GaAl₂PAs₂ (P3m1), +2.4% biaxial strain parallel to (0001) | DFT (r2SCAN) | strain normal to the (0001) plane: -1.097 %
In₆NP₄As (R3), -1% biaxial strain parallel to (0001) | DFT (r2SCAN) | strain normal to the (0001) plane: 0.559 %
ScAlN2 (R-3m), +1% biaxial strain in the (0001) plane | DFT (r2SCAN) | strain normal to the (0001) plane: -0.317 %
TaNbMo₁₂ intermetallic (R3̄), +1.5% biaxial strain parallel to (0001) | DFT (r2SCAN) | strain normal to the (0001) plane: -1.436 %